hexagonal ordered ScGa₁.₅Al₀.₅ (#194); r²SCAN; plasma frequency 4.11 eV; rms Fermi velocity 4.91 ×10⁵ m/s; resistivity times mean free path 15.1 ×10⁻¹⁶ Ω m²; lowest plasma frequency 4.05 eV; highest plasma frequency 4.25 eV; resistivity times mean free path along best axis 14.1 ×10⁻¹⁶ Ω m²
orthorhombic Cu₅PtY₆ (#65); r²SCAN; plasma frequency 4.32 eV; rms Fermi velocity 5.21 ×10⁵ m/s; resistivity times mean free path 14.4 ×10⁻¹⁶ Ω m²; lowest plasma frequency 4.24 eV; highest plasma frequency 4.42 eV; resistivity times mean free path along best axis 13.7 ×10⁻¹⁶ Ω m²
orthorhombic Cu₆In₆Sc (#71); r²SCAN; plasma frequency 5.10 eV; rms Fermi velocity 8.02 ×10⁵ m/s; resistivity times mean free path 16.1 ×10⁻¹⁶ Ω m²; lowest plasma frequency 4.83 eV; highest plasma frequency 5.55 eV; resistivity times mean free path along best axis 13.4 ×10⁻¹⁶ Ω m²
YMgPd6 (P4/mmm); r²SCAN; plasma frequency 4.42 eV; rms Fermi velocity 3.72 ×10⁵ m/s; resistivity times mean free path 11.5 ×10⁻¹⁶ Ω m²; lowest plasma frequency 4.18 eV; highest plasma frequency 4.53 eV; resistivity times mean free path along best axis 11.2 ×10⁻¹⁶ Ω m²